Calculated properties

| compound | symmetry | theory | electron occupation of the 5d subshell per platinum atom | normalized first moment of the occupied Pt 5d projected density of states about the VBM [eV] | electron occupation of the 3p subshell per aluminum atom | normalized first moment of the occupied Al 3p projected density of states about the VBM [eV] | electron occupation of the 5d subshell per tantalum atom | normalized first moment of the occupied Ta 5d projected density of states about the VBM [eV] |
|---|---|---|---|---|---|---|---|---|
| TaAlPtO6 | P42nm, #102 | r2SCAN | 7.6 | -3.77 | 0.6 | -5.08 | 2.3 | -4.78 |